CdHgZn2O4 (space group R3m); HSE06; unit cell volume (hexagonal axes) 341.4 Å³; number of atoms in the cell 24
SrHfPb2O6 (space group F-43m, cubic); r2SCAN+rVV10; unit cell volume 576.3 Å³; number of atoms in the cell 40; volume per atom 14.41 Å³
L12 YAl3 (space group Pm-3m); LDA; unit cell volume 72.82 Å³; number of atoms in the cell 4
KScSn2O6 (space group P4/mmm, tetragonal); MACE-MPA-0+D3(BJ) (machine-learned potential); unit cell volume (10 atoms) 129.2 Å³
Bi2NbTe3 (space group P-3m1, trigonal); rev-vdW-DF2 (remark: doubtful: it relaxed to a cell whose proportions differ from the given one's by over 8%); unit cell volume 185.8 Å³; number of atoms in the cell 6
Ge; r2SCAN; unit cell volume 182.8 Å³; number of atoms in the cell 8
Ti2Rh3Ga (space group P-3m1, trigonal); r2SCAN; unit cell volume (12 atoms) 171.5 Å³
ZrPdB (space group F-43m, cubic); r2SCAN; unit cell volume 180.5 Å³; number of atoms in the cell 12
YTaBr7Cl (space group P1); optB88-vdW; unit cell volume (Z = 1) 315.1 Å³
Na5SbS4Br2 (space group Amm2); r2SCAN+rVV10; unit cell volume (Z = 2) 637.2 Å³; volume per atom 26.55 Å³
Be2Si2C3 (space group I-4m2, tetragonal); r2SCAN; unit cell volume 861.4 Å³; number of formula units Z 14
Tl5At3Br2 (space group C2/m, monoclinic); r2SCAN+rVV10; unit cell volume (20 atoms) 805.8 Å³; volume per atom 40.29 Å³